DFT results

With r²SCAN, we obtain for Pt2Co (space group I41/amd) a ΔHf of -0.1 eV/atom.

With DFT-LDA, we obtain for Al2BP2As (space group P3m1) a ΔHf of -0.3 eV/atom.

With r2SCAN+rVV10, we obtain for C16H15NO3 (space group P-1) a computed minimum direct energy gap of 3.53 eV.

With r2SCAN+U, we obtain for V6Fe4Mg3O24 (space group P-1) a B0 of 97 GPa.

Calculations on As on Si's site next to P on Si's site in diamond cubic Si (space group Fd-3m) with HSE (remark: shallow levels aren't counted) yield a highest charge state in which the defect is stable of 2 e and a lowest stable net charge of 0 e.

With r²SCAN, we obtain for Y2Li2Ge3 (space group Cmcm) a resistivity × MFP, worst axis of 108 ×10⁻¹⁶ Ω m².

Calculations on Sr2NI (space group R-3m) with r2SCAN+rVV10 yield a basal-plane hole effective mass of 7.5 m_e.

Calculations on ScAs3S6 (space group R-3m) with r2SCAN+rVV10 yield a ρ_calc of 3.95 g cm⁻³, a signed distance to the hull of all other phases (positive above) of 201 meV per atom, an energy of cohesion of 3.67 eV/atom and a N(EF) of 0.04 per eV per atom.

Calculations on electrons in the conduction band of ZrHfBa2S6 (space group Fm-3m) with r2SCAN+SOC (remark: The undoped crystal's own electrons and holes change the coefficient by 10 μV/K or more up to 10¹⁸ per cm³ at 900 K, and the second set's often at heavier doping and lower temperature too. Those values hang on the gap, and on giving electrons and holes the same relaxation time. r2SCAN usually makes a gap too narrow. HSE06 gives these bands a gap of 1.25 eV) yield a S (300 K, doping 1e+18 cm⁻³) of -459 uV/K, a S (300 K, doping 1e+19 cm⁻³) of -270 uV/K, a S (300 K, doping 1e+20 cm⁻³) of -121 uV/K and a S (300 K, doping 1e+21 cm⁻³) of -36 uV/K.

Calculations on interstitial H in baddeleyite TiO2 with r2SCAN with HSE06 band edges (remark: further charges may be stable) yield a 0–0 transition energy for hole capture starting from charge state 0 of 3.44 eV, a Franck–Condon relaxation energy on hole trapping by the 0 charge state of 0.42 eV, an average phonon energy ⟨ħω⟩ for hole trapping at a defect of charge 0 of 81 meV, a lower bound on the Huang–Rhys factor S for hole capture in charge state 0 of 5.2, a classical barrier ΔEb for non-radiative hole capture in the 0 charge state of 5.36 eV and a luminescence band maximum for radiative capture of a hole by the defect with charge 0 of 3.02 eV.

Calculations on C9H12O8Zn (space group P-1) with r2SCAN+rVV10 shifted to the HSE06 gap yield a refractive index at 589 nm in a direction 34° from the a axis of 1.50, a refractive index n for 589 nm light polarised at 25° to the c axis of 1.85 and a refractive index n at 52° from [010] (λ = 589 nm) of 1.86.

Calculations on Al5Ir4Fe (space group P4/mmm) with r²SCAN yield a plasma energy ħω_p of 4.50 eV, an RMS Fermi velocity of 8.30 ×10⁵ m/s, a resistivity–mean free path product (ρλ) of 21.4 ×10⁻¹⁶ Ω m², a lowest free-carrier plasma energy of 3.49 eV, a ħω_p (max) of 4.93 eV and a ρ × λ (best axis) of 17.9 ×10⁻¹⁶ Ω m².

With r²SCAN, we obtain for Fe2Co2Pt3 (space group Cmmm) a density of states at the Fermi level with spin-orbit coupling of 0.49 per eV per atom and a cohesive energy including spin-orbit coupling of 5.05 eV/atom.

With MACE-MPA-0 (machine-learned potential), we obtain for a neutral Co vacancy (next to 4 Co and 8 Pt) in Co3Pt5 (space group Cmmm) (32-atom cell, Co-rich) a formation enthalpy of 1.4 eV.

With r²SCAN, we obtain for In4Y2LaCa (space group R-3m) a Vzz(Ca) of 0.77 ×10²¹ V/m², an asymmetry parameter of the electric field gradient at Ca of 0.00, an absolute value of the nuclear quadrupole coupling constant of calcium of 0.756 MHz, a max. NQR freq. (Ca) of 0.162 MHz, a Vzz(La) of -3.39 ×10²¹ V/m² and an asymmetry parameter of the electric field gradient at La of 0.00.

Calculations on C11H11FO2 (space group P21) with r2SCAN+rVV10 yield a 46 component of the elastic stiffness tensor in Voigt notation of 1.3 GPa.